Simulation summary

Q: What does r²SCAN give for CrNi4Ru (C2/m)?
A: The intraband plasma frequency is 2.77 eV, the root-mean-square Fermi velocity is 1.72 ×10⁵ m/s, the product of resistivity and mean free path is 12.6 ×10⁻¹⁶ Ω m², the minimum plasma energy ħω_p is 2.55 eV, the maximum plasma energy ħω_p is 3.14 eV and the electrical resistivity times electron mean free path (ρ·λ) for transport along the best axis is 10.7 ×10⁻¹⁶ Ω m².

Q: What does r²SCAN give for Ba4Au3Ge (Pmm2, orthorhombic)?
A: The intraband plasma frequency is 2.65 eV, the root-mean-square Fermi velocity is 3.88 ×10⁵ m/s, the product of resistivity and mean free path is 28.8 ×10⁻¹⁶ Ω m², the minimum plasma energy ħω_p is 1.46 eV, the maximum plasma energy ħω_p is 3.22 eV and the electrical resistivity times electron mean free path (ρ·λ) for transport along the best axis is 20.2 ×10⁻¹⁶ Ω m².

Task: estimate the r²SCAN result for Fe3S8 (R-3, rhombohedral).
Answer: intraband plasma frequency 0.89 eV, root-mean-square Fermi velocity 2.01 ×10⁵ m/s, product of resistivity and mean free path 128 ×10⁻¹⁶ Ω m², minimum plasma energy ħω_p 0.81 eV, maximum plasma energy ħω_p 1.05 eV and electrical resistivity times electron mean free path (ρ·λ) for transport along the best axis 91.0 ×10⁻¹⁶ Ω m²

Task: estimate the r²SCAN result for TiIr2Ga2 (Pmmn).
Answer: intraband plasma frequency 3.51 eV, root-mean-square Fermi velocity 4.24 ×10⁵ m/s, product of resistivity and mean free path 17.8 ×10⁻¹⁶ Ω m², minimum plasma energy ħω_p 2.68 eV, maximum plasma energy ħω_p 3.90 eV and electrical resistivity times electron mean free path (ρ·λ) for transport along the best axis 14.9 ×10⁻¹⁶ Ω m²

Q: What does r²SCAN give for Sc2TiCo5B2 (P4/mbm, tetragonal)?
A: The intraband plasma frequency is 2.45 eV, the root-mean-square Fermi velocity is 3.36 ×10⁵ m/s, the product of resistivity and mean free path is 30.7 ×10⁻¹⁶ Ω m², the minimum plasma energy ħω_p is 1.10 eV, the maximum plasma energy ħω_p is 3.95 eV and the electrical resistivity times electron mean free path (ρ·λ) for transport along the best axis is 12.6 ×10⁻¹⁶ Ω m².

Q: What does r²SCAN give for GdOs2GeSi (I4mm, tetragonal)?
A: The intraband plasma frequency is 4.53 eV, the root-mean-square Fermi velocity is 5.00 ×10⁵ m/s, the product of resistivity and mean free path is 12.7 ×10⁻¹⁶ Ω m², the minimum plasma energy ħω_p is 3.97 eV, the maximum plasma energy ħω_p is 5.48 eV and the electrical resistivity times electron mean free path (ρ·λ) for transport along the best axis is 9.26 ×10⁻¹⁶ Ω m².

Task: estimate the r²SCAN result for Hf2ZrSi (Cmcm).
Answer: intraband plasma frequency 3.38 eV, root-mean-square Fermi velocity 3.57 ×10⁵ m/s, product of resistivity and mean free path 15.8 ×10⁻¹⁶ Ω m², minimum plasma energy ħω_p 2.09 eV, maximum plasma energy ħω_p 4.35 eV and electrical resistivity times electron mean free path (ρ·λ) for transport along the best axis 9.53 ×10⁻¹⁶ Ω m²

Q: What does r²SCAN give for Eu3TcO6 (R-3, rhombohedral)?
A: The intraband plasma frequency is 0.32 eV, the root-mean-square Fermi velocity is 0.22 ×10⁵ m/s, the product of resistivity and mean free path is 118 ×10⁻¹⁶ Ω m², the minimum plasma energy ħω_p is 0.32 eV, the maximum plasma energy ħω_p is 0.33 eV and the electrical resistivity times electron mean free path (ρ·λ) for transport along the best axis is 116 ×10⁻¹⁶ Ω m².